Calculated properties

anti-CdI2-type Ti2O (P-3m1) by r²SCAN => number of electrons in occupied 3d states per Ti atom 2.8, titanium 3d band centre (filled states only, Fermi level at zero) -1.93 eV, number of electrons in occupied 2p states per O atom 5.0, oxygen 2p band centre (filled states only, Fermi level at zero) -7.44 eV
NbVAs2 (Pnma) by r²SCAN => number of electrons in occupied 4p states per As atom 3.6, arsenic 4p band centre (filled states only, Fermi level at zero) -3.80 eV